First-principles data

NaInBiH in P63mc
functional: r2SCAN meta-GGA
unit cell volume (Z = 2): 207.7 Å³

Al4SiO4 in Cmc21
functional: r2SCAN meta-GGA
unit cell volume (Z = 4): 557.6 Å³